First-principles data

Calculations on Ba2ZnSeO6 (Fm-3m) with HSE yield a cell volume of 503.3 Å³ and a number of atoms in the cell of 40.